Computed values

Task: estimate the r2SCAN+rVV10 with HSE06 band edges result for a vertical W$_{0.25}$Mo$_{0.75}$Te$_2$/WSe$_2$ heterostructure of monolayers (remark: this method failed a lab check: barrier for holes).
Answer: E$_v$(WSe2) - E$_v$(W0.25Mo0.75Te2) -0.201 eV

Q: What does r2SCAN+rVV10 with HSE06 band edges give for a vertical LaOCl/ZrNI heterostructure of monolayers (remark: this method failed a lab check: barrier for holes)?
A: The E$_v$(ZrNI) - E$_v$(LaOCl) is 2.70 eV.

Q: What does r2SCAN+rVV10 with HSE06 band edges give for a vertical W$_{0.75}$Mo$_{0.25}$Te$_2$/GaSe heterostructure of monolayers (remark: this method failed a lab check: barrier for holes)?
A: The E$_v$(GaSe) - E$_v$(W0.75Mo0.25Te2) is -1.48 eV.

Q: What does r2SCAN+rVV10 with HSE06 band edges give for WS2 on GaSe (remark: this method failed a lab check: barrier for holes)?
A: The E$_v$(GaSe) - E$_v$(WS$_2$) is -0.504 eV.